With r²SCAN, we obtain for tetragonal AgAlSiS4 (space group I-4, tetragonal) a bulk over shear modulus of 2.26, a longitudinal sound speed of 4.74 km/s, a transverse sound speed of 2.50 km/s, a mean sound speed of 2.80 km/s, a Debye temperature of 297 K and a minimum lattice thermal conductivity of 0.69 W/(m K).

With r2SCAN+U, we obtain for rhombohedral Bi2MgFeO6 (space group R3, rhombohedral) a bulk over shear modulus of 1.95, a longitudinal sound speed of 5.00 km/s, a transverse sound speed of 2.76 km/s, a mean sound speed of 3.07 km/s, a Debye temperature of 394 K and a minimum lattice thermal conductivity of 1.1 W/(m K).